Q: What does r2SCAN give for Ti₂TaAl₅ (I4/mmm, no. 139)?
A: The volume per atom is 16 Å^3/atom.